- orthorhombic CaMo2O4 [Pnma]: r2SCAN+U (remark: without LO-TO splitting) highest-frequency Γ mode without LO–TO splitting 706 cm^-1
- orthorhombic Ta14WIr [Cmmm]: r²SCAN R at λ = 450 nm 51 %, R at λ = 550 nm 52 %, R at λ = 633 nm 55 %, R at λ = 650 nm 56 %
- Rb3Cd2Cl7 [I4/mmm], holes: HSE06 with spin–orbit coupling Seebeck coefficient at 300 K and a carrier concentration of 1e+18 cm⁻³ 730 μV/K, Seebeck coefficient at 300 K and a carrier concentration of 1e+19 cm⁻³ 531 μV/K, Seebeck coefficient at 300 K and a carrier concentration of 1e+20 cm⁻³ 332 μV/K, Seebeck coefficient at 300 K and a carrier concentration of 1e+21 cm⁻³ 122 μV/K
- orthorhombic Y2NiPtGa4 [Amm2]: r²SCAN electric field gradient Vzz at Ni 3.08 ×10²¹ V/m², asymmetry parameter η of the Ni EFG tensor 0.48, magnitude of the Ni quadrupole coupling constant 12.1 MHz, highest ν_NQR(Ni) 6.25 MHz